* Bi2MgTe4 (space group R-3m, #166): r2SCAN+rVV10 average on-site force constant of Bi 79 N/m, average on-site force constant of Mg 44 N/m, average on-site force constant of Te 69 N/m
* BaGd2NiO5 (space group Immm, #71): r2SCAN+U average on-site force constant of Ba 79 N/m, average on-site force constant of Gd 237 N/m, average on-site force constant of Ni 238 N/m, average on-site force constant of O 145 N/m
* ordered SrTe0.25Se0.75 (space group P2/c, #13): r2SCAN+rVV10 average on-site force constant of Sr 73 N/m, average on-site force constant of Te 83 N/m, average on-site force constant of Se 70 N/m
* Ag4TeO5 (space group I4/m): DFT-r2SCAN average on-site force constant of Ag 66 N/m, average on-site force constant of Te 590 N/m, average on-site force constant of O 174 N/m
* Sr2VO4 (space group P21/c): r2SCAN+U average on-site force constant of Sr 112 N/m, average on-site force constant of V 502 N/m, average on-site force constant of O 176 N/m
* TlPt2S3 (space group P-3m1, #164): DFT-r2SCAN average on-site force constant of Tl 28 N/m, average on-site force constant of Pt 255 N/m, average on-site force constant of S 174 N/m
* γ-disodium tetrafluoroberyllate: DFT-r2SCAN average on-site force constant of Na 66 N/m, average on-site force constant of Be 306 N/m, average on-site force constant of F 133 N/m
* ScInF6 (space group R-3, #148): DFT-r2SCAN average on-site force constant of Sc 316 N/m, average on-site force constant of In 350 N/m, average on-site force constant of F 120 N/m
* CrIrF6 (space group R-3, #148): r2SCAN+U average on-site force constant of Cr 417 N/m, average on-site force constant of Ir 616 N/m, average on-site force constant of F 171 N/m
* TlV3O8 (space group P21/m): DFT-r2SCAN average on-site force constant of Tl 22 N/m, average on-site force constant of V 612 N/m, average on-site force constant of O 254 N/m
* Mn3TiSe6 (space group R3): DFT-r2SCAN average on-site force constant of Mn 91 N/m, average on-site force constant of Ti 81 N/m, average on-site force constant of Se 88 N/m
* Dy2O2(CN2) (space group P-3m1): DFT-r2SCAN average on-site force constant of Dy 255 N/m, average on-site force constant of C 871 N/m, average on-site force constant of O 205 N/m, average on-site force constant of N 491 N/m
* Ba3NbF10 (space group Cmcm, #63): DFT-r2SCAN average on-site force constant of Ba 108 N/m, average on-site force constant of Nb 496 N/m, average on-site force constant of F 98 N/m
* CaCu6O8 (space group Fm-3m, #225): DFT-r2SCAN average on-site force constant of Ca 201 N/m, average on-site force constant of Cu 262 N/m, average on-site force constant of O 198 N/m
* Cu3N (cuprous nitride) (space group Pm-3m, #221): DFT-r2SCAN average on-site force constant of Cu 142 N/m, average on-site force constant of N 301 N/m
* CrRh3 (space group Pm-3m, #221): DFT-r2SCAN average on-site force constant of Cr 131 N/m, average on-site force constant of Rh 187 N/m
* Cs2AgInCl6 double perovskite (space group Fm-3m): r2SCAN+rVV10 average on-site force constant of Cs 24 N/m, average on-site force constant of Ag 45 N/m, average on-site force constant of In 160 N/m, average on-site force constant of Cl 55 N/m